* Al1 Mg2 Na2 O12 P3 in Iba2, orthorhombic: r2SCAN magnetic moment per formula unit 0.00 μB
* TiFeCoSi in F-43m: MS-B86bl (remark: other calculations of this phase find no net moment) magnetic moment per formula unit 1.0 μB
* AlSi6C7H in P-3m1, trigonal: r2SCAN+rVV10 magnetic moment 0.00 μB/formula unit
* Ni9 Ta2 Zn1 in I4/mmm, tetragonal: r2SCAN (remark: the magnetic order is undecided) net magnetic moment 0.2 μB/formula unit
* Ba1 F6 Fe1 in I4/mmm, tetragonal: r2SCAN+U magnetic moment per formula unit 4.0 μB
* calcite-type strontium carbonate: r2SCAN magnetic moment 0.00 μB per formula unit
* WO2 in P42/mnm: r2SCAN+U net magnetic moment 2.00 μB per formula unit
* Be2 F5 Na1 in Cm, monoclinic: r2SCAN+rVV10 magnetic moment 0.00 μB/formula unit
* PtSi53 in F-43m: r2SCAN magnetic moment 0.00 μB/formula unit
* α-lanthanum metaborate: r2SCAN+rVV10 magnetic moment 0.00 μB per formula unit
* Al1 F6 In1 Rb2 in Fm-3m, cubic: r2SCAN+rVV10 net moment 0.00 μB/formula unit
* Cu1 O6 Pb2 Te1 in I4/m, tetragonal: r2SCAN (remark: other calculations of this phase find no net moment) total spin moment per formula unit 1.0 μB
* Fe1 Ni10 Pt1 in C2/m, monoclinic: MGGAC (remark: another spin order may be lower) net moment 11.04 μB/formula unit
* Ba1 C4 Ca1 N4 O4 in I-4, tetragonal: r2SCAN magnetic moment 0.00 μB/formula unit
* La2 Ni1 S6 Zn1 in Pc, monoclinic: r2SCAN+rVV10 (remark: the magnetic order is undecided) magnetic moment per formula unit 0.33 μB
* S3 Se3 Ta1 V2 in Cm, monoclinic: rev-vdW-DF2 (remark: another spin order may be lower) magnetic moment per formula unit 2.12 μB
* F6 Li1 Lu1 Rb2 in Fm-3m, cubic: HSE06 total magnetic moment 0.00 μB per formula unit
* C1 Pt3 Te1 in I4/mmm, tetragonal: r2SCAN+rVV10 net magnetic moment 0.00 μB per formula unit
* F8 Li2 Mn3 in R-3m, rhombohedral: LDA+U total spin moment 15.00 μB per formula unit
* Ti5Mo3 in C2/m: r2SCAN+rVV10 (remark: the magnetic order is undecided) net magnetic moment 0.00 μB/formula unit
* Li2Mo3Se4 in P-1: r2SCAN total magnetic moment per formula unit 0.00 μB
* GdN (gadolinium(III) nitride) in Fm-3m, cubic: vdW-DF2 (remark: in its own antiferromagnetic order) magnetic moment per formula unit 0.00 μB
* F6 K2 Mo1 in P-3m1, trigonal: HSE06 net moment 2.00 μB per formula unit
* SbSBr (antimony sulfide bromide) in Pnma, orthorhombic: r2SCAN+rVV10 net magnetic moment 0.00 μB per formula unit